r2SCAN predicts that Rb3AlH6 in Fm-3m has an EFG tensor eigenvalue V_zz for Al of 0.00 ×10²¹ V/m², an EFG tensor eigenvalue V_zz for H of 0.65 ×10²¹ V/m², an EFG asymmetry (H) of 0.00, a magnitude of e²qQ/h at the H site of 0.045 MHz and a highest nuclear quadrupole resonance frequency of hydrogen of 0.034 MHz.
r2SCAN+SOC predicts that GaInAs2 in I-42d, no. 122 (remark: The undoped crystal's own electrons and holes change the coefficient by 10 μV/K or more up to 10¹⁸ per cm³ at 600 K and up to 10¹⁹ at 900 K, and the second set's often at heavier doping and lower temperature too. Those values, of which some even have their sign reversed, hang on the gap, and on giving electrons and holes the same relaxation time. r2SCAN usually makes a gap too narrow. HSE06 gives these bands a gap of 0.80 eV) has an intrinsic a-axis thermopower at 300 K of -602 μV K⁻¹, an intrinsic a-axis thermopower at 600 K of -288 μV K⁻¹, an intrinsic a-axis thermopower at 900 K of -186 μV K⁻¹, an intrinsic S_cc(300 K) of -599 μV K⁻¹, an intrinsic S_cc(600 K) of -285 μV K⁻¹ and an intrinsic S_cc(900 K) of -184 μV K⁻¹.
r2SCAN predicts that Sn2Ag4Y3Si2 in Immm, no. 71 has an elastic stiffness C11 of 157 GPa, an elastic stiffness C12 of 61.5 GPa, an elastic stiffness C13 of 56.1 GPa, an elastic stiffness C22 of 145 GPa, an elastic stiffness C23 of 63.4 GPa and an elastic stiffness C33 of 155 GPa.
r2SCAN gives Mn6TmSi6 in P6/mmm, no. 191 a ρ of 6.42 g/cc, a decomposition energy ΔE_d (compound minus competing phases) of 28 meV/atom and a DOS(E_F) of 0.21 per eV per atom.
r2SCAN+rVV10 gives C13H12N2O4 in P2_1, no. 4 a number of electrons in occupied 2p states per C atom of 2.6, a centroid of the occupied C 2p PDOS (E_VBM = 0) of -5.11 eV, a number of electrons in occupied 1s states per H atom of 0.7, a centroid of the occupied H 1s PDOS (E_VBM = 0) of -5.43 eV, a number of electrons in occupied 2p states per O atom of 4.3 and a centroid of the occupied O 2p PDOS (E_VBM = 0) of -4.36 eV.
r2SCAN predicts that ZnNiCoZr in F-43m, no. 216 has a net magnetic moment μ of 0.0 μ_B/atom.
r2SCAN+rVV10 gives C19H15BBrNO2 in P-1, no. 2 a m*_DOS (electrons) of 6.7 mₑ, an effective density of states for electrons at T = 300 K of 4.3e+20 cm⁻³, an energy difference between the first and second conduction bands of 0.40 eV, an effective hole mass of 14 mₑ, a density-of-states mass m_d* for holes of 8.4 mₑ and an effective DOS N_v (T = 300 K) of 6.1e+20 cm⁻³.
r2SCAN gives AgY2Se in Cmcm, no. 63 an unscreened Drude ħω_p of 3.10 eV, a minimum principal-axis bare plasma energy ħω_p,min of 1.92 eV, a lowest plasmon frequency of 12.16 eV, a Q_LSP (−ε′/ε″) at 633 nm of 0.74, a percentage of solar radiation absorbed by an opaque slab of 45 % and a VLT (10 nm film) of 58 %.